DFT results

Within r2SCAN+rVV10, F-43m GaN(110) on P31c Si3N4(10-10) is found to have a work of separation of 2.77 J/m², a shortest distance across of 1.71 Å and an interface dipole of 0.440 eV.
Sn3SiGe4 (#8) (0.5 GPa) was studied in DFT (PBEsol), where its volume equals 26.5 Å³ per atom.
Within r2SCAN+rVV10, non-crystalline 83.5In2O3–16.5ZnO (mol%) (remark: a learned potential made the glass) is found to have a density of 6.86 g/cm³.
WBe2 (#194) was studied in r2SCAN meta-GGA, where its formation energy equals -0.32 eV per atom.
Within r2SCAN+U+rVV10, TiBr2Cl (#38) is found to have an energy above hull of 27 meV/atom and a density of 3.64 g/cm³.
F_i in ZrF4 (#14) (at the chemical potential limit most favorable to the defect) was studied in r2SCAN with HSE06 band edges, where its formation energy with Fermi level in mid gap equals 0.88 eV.
a Cs2PSe5(101) slab (#2) was studied in r2SCAN+rVV10, where its surface ionization energy equals 4.35 eV.
Within r2SCAN meta-GGA, Y2Cu2O2TeSe (#99) is found to have a strongest Raman line of 61 cm-1, a strongest Raman line percent of area of 36, a strongest Raman line efficiency of 790 ×10⁻⁹ per cm per sr, a total Raman efficiency of 2200 ×10⁻⁹ per cm per sr and a mean electronic permittivity of 7.51.
Within HSE06 hybrid DFT, Ni5PdCu2 (#139) (remark: doubtful; without LO-TO splitting) is found to have a highest zone-center phonon frequency of 274 cm⁻¹.
Within r2SCAN with HSE06 band edges, N_S in La2Cu2O2TeS (#99) (at the chemical potential limit most favorable to the defect) (remark: further charges may be stable) is found to have a formation energy with Fermi level at valence band top (charge 0) of 3.81 eV and a formation energy with Fermi level at valence band top (charge -1) of 4.23 eV.
Within PET-MAD-S 1.6 (machine-learned potential), CsMgF3 (Pm-3m) (started as Pm-3m) is found to have a formation energy of -3.48 eV per atom.
Hf4GeSe9 (R-3m) was studied in r2SCAN+rVV10, where its density equals 6.90 g/cm³, its energy above competing phases equals 59 meV/atom and its cohesive energy equals 5.24 eV/atom.
Ge substituting for C (next to 3 Nb and 1 Si) in NbMo2SiC4 (P3m1) (1 in 16) was studied in OFR2, where its density of states within about 0.4 eV of the Fermi level equals 0.516 states/eV per atom.
Within r2SCAN meta-GGA, a HfAuCuIn(110) slab (#216) (d_slab = 6.9 Å) is found to have a density of states within about 0.2 eV of the Fermi level of 0.683 states/eV per atom.
Within r2SCAN + SOC, n-type carriers in CuInTe2 (#122) (remark: The undoped crystal's own electrons and holes change the coefficient by 10 μV/K or more up to 10¹⁸ per cm³ at 600 K and up to 10¹⁹ at 900 K, and the second set's often at heavier doping and lower temperature too. Those values hang on the gap, and on giving electrons and holes the same relaxation time. r2SCAN usually makes a gap too narrow. HSE06 gives these bands a gap of 0.80 eV) is found to have a Seebeck coefficient at 900 K (doping 1e+18 per cm³) of -174 μV/K, a Seebeck coefficient at 900 K (doping 1e+19 per cm³) of -214 μV/K and a Seebeck coefficient at 900 K (doping 1e+20 per cm³) of -174 μV/K.
Within r2SCAN meta-GGA, LaMgGeSi (#141) is found to have an electrons per atom (filled shells, La 5d) of 2.4, a band centre from the Fermi level (filled shells, La 5d) of -2.39 eV, an electrons per atom (filled shells, La 4f) of 0.2, a band centre from the Fermi level (filled shells, La 4f) of -1.57 eV, an electrons per atom (filled shells, Ge 4s) of 1.5 and a band centre from the Fermi level (filled shells, Ge 4s) of -8.72 eV.
Within r2SCAN+U, Fe2AlVO6 (#146) is found to have a largest atomic moment of 3.93 μB, a magnetisation of 0.24 T and a lead of parallel spins over the best other order of -162 meV per magnetic atom.
Vac_Se in Sb4Se3S3 (#26) (Wyck. 2a, frac. coords. 0 0.05 0.69, most defect-favoring growth limit) was studied in r2SCAN+rVV10 with HSE06 band edges (remark: further charges may be stable), where its formation energy with Fermi level at valence band top (charge +2) equals -0.83 eV, its formation energy with Fermi level at valence band top (charge +1) equals 0.43 eV and its formation energy with Fermi level at valence band top (charge 0) equals 1.17 eV.
Within r2SCAN meta-GGA, Ti2ON2 (#1) is found to have a mean electron effective mass of 0.98 electron masses.
Within LAK, In2B2Al3As7 (R3m) is found to have a volume of 22.7 Å³ per atom.
MgTi4N2S (#187) was studied in r2SCAN meta-GGA, where its elastic constant (C11) equals 270 GPa, its elastic constant (C12) equals 69.7 GPa, its elastic constant (C13) equals 71.3 GPa, its elastic constant (C33) equals 254 GPa and its elastic constant (C44) equals 87.3 GPa.
Within r2SCAN shifted to the HSE06 gap, CsAl(SeO4)2 (#12) is found to have a refractive index at 589 nm (along b) of 1.65, a refractive index at 589 nm (at 6° from a) of 1.65 and a refractive index at 589 nm (nearly perpendicular to the ab plane) of 1.68.
Within r2SCAN+rVV10, Sr2Pd3Bi4 (#139) is found to have a states at the Fermi level of 0.40 per eV per atom.
Ti6Ni7 (#166) was studied in r2SCAN meta-GGA, where its shear modulus equals 87.2 GPa, its Young's modulus equals 225 GPa, its Poisson ratio equals 0.29, its density equals 6.87 g/cm³, its hydrostatic bulk modulus equals 179 GPa and its universal anisotropy index equals 0.25.